First-principles data

We ran DFT (PBEsol) on Cs2CaMgF6 in Fm-3m and found that its B_0 is 61 GPa. When Pt₂Sc₃ in P-3m1, trigonal is calculated with r2SCAN meta-GGA, the B_0 is 117 GPa.